Computed values

When Ba2Ti3Nb4O18 [#14] is calculated with r²SCAN, the unit cell volume (Z = 2) is 688.0 Å³. We ran rVV10+U on Y2BiTe [#166] and found that its unit cell volume (hexagonal axes, Z = 3) is 375.8 Å³. When CuHg2AlTe4 [Cm] is calculated with HISS, the conventional cell volume is 494.9 Å³, the number of atoms in the cell is 16 and the volume per atom is 30.93 Å³. We ran rev-vdW-DF2 on SrSn2Sb2 [#166] and found that its volume of the unit cell (hexagonal axes) is 489.1 Å³, its number of atoms in the cell is 15 and its volume per atom is 32.61 Å³. When Cd3S2Se [Pmn21] is calculated with PET-OMAD-S (machine-learned potential), the unit-cell volume (12 atoms) is 309.7 Å³ and the volume per atom is 25.81 Å³. When WCuAl [#74] is calculated with r²SCAN, the unit cell volume is 160.0 Å³ and the number of formula units Z is 4. We ran HSE12s on MoIr3 [#194] and found that its volume of the unit cell is 112.1 Å³, its number of atoms in the cell is 8 and its volume per atom is 14.01 Å³. We ran r²SCAN on Ni3Co7 [#12] and found that its unit cell volume is 213.3 Å³ and its number of formula units Z is 2.